crystal	space group	system	method	remark	result
fcc Cu(111)/monoclinic Ga2O3(100) interface	-	-	r2SCAN+rVV10	-	shortest distance across 2.25 Å; interface dipole 0.479 eV
HfZr2N	Cmc21, #36	-	r2SCAN	-	interband ε2 (3 eV) 11; interband ε2 (5 eV) 7.4
Nb3Sb2Te5	I-43m, #217	-	r2SCAN	-	electrons per atom (filled shells, Nb 4d) 4.4; band centre from the valence band top (filled shells, Nb 4d) -1.94 eV; electrons per atom (filled shells, Sb 5s) 1.7; band centre from the valence band top (filled shells, Sb 5s) -8.83 eV; electrons per atom (filled shells, Sb 5p) 3.2; band centre from the valence band top (filled shells, Sb 5p) -2.64 eV
monolayer GeSe on RuO2(110)	-	-	r2SCAN+rVV10	the sheet didn't stay whole	unrelaxed work of separation 1.995 J/m²; spacing 1.724 Å; work function of the contact 5.498 eV; change of vacuum level on adding the sheet -1.007 eV
CNH6F	R3m, #160	-	vdW-DF3-opt1	-	calculated smallest direct gap 6.486 eV
Nb0.5Zr0.5B2	P6/mmm, #191	configurationally random alloy	r2SCAN	-	mean nearest neighbour distances (Nb–B) 2.49 Å; mean nearest neighbour distances (Zr–B) 2.50 Å
InS (indium(II) sulfide)	P63/mmc, #194	at T = 600 K	r2SCAN+rVV10	-	frequency below which heat is carried (50%) 47 cm-1; frequency below which heat is carried (90%) 90 cm-1
Ca2SeS	R-3m, #166	-	r2SCAN shifted to the HSE06 gap	-	refractive index at long wavelengths 2.18; electronic permittivity 4.76; refractive index at 589 nm 2.27; birefringence at long wavelengths 0.002; birefringence at 589 nm 0.001; Abbe number 18
HfZr3Sn4O12	Pc	-	r2SCAN	-	density 6.55 g/cm³; energy above competing phases 123 meV/atom; cohesive energy 6.22 eV/atom
TaMnGe	P-62m, #189	-	r2SCAN	-	plasma frequency 2.37 eV; rms Fermi velocity 2.87 ×10⁵ m/s; resistivity times mean free path 26.5 ×10⁻¹⁶ Ω m²; lowest plasma frequency 2.36 eV; highest plasma frequency 2.38 eV; resistivity times mean free path along best axis 26.0 ×10⁻¹⁶ Ω m²
La2Se3 (lanthanum sesquiselenide)	C2/c, #15	-	r2SCAN	without LO-TO splitting	highest zone-center phonon frequency 184 cm-1
NbPdSi	Pnma, #62	(010) biaxial strain, ε = +1.2%	MS-B86bl	-	calculated band gap 0.0 eV
ScCrAs2	R-3m, #166	-	r2SCAN+SOC	-	orbital moments (spins along c, Sc) -0.001 μB
YVRh2Bi2	Pmn21, #31	-	r2SCAN	-	distance to the next valence band 0.04 eV
SnPbSi6C4Ge4	Amm2, #38	-	MS2	doubtful: it includes the strain energy of another functional's geometry	formation energy 0.4 eV/atom
YNbN2	P63/mmc, #194	(0001) biaxial strain, ε = +4.5%	r2SCAN	-	lowest optical phonon at the zone centre (negative if imaginary) 105.3 cm⁻¹